First-principles data

Formula	Space group	System	Functional	Remark	MAE (positive for easy axis) [meV atom⁻¹]	MAE density (easy axis if positive) [MJ/m³]
Ir3Co	I4/mmm	-2% uniaxial strain along [001]	DFT (PBEsol)	doubtful	-0.426	-5.214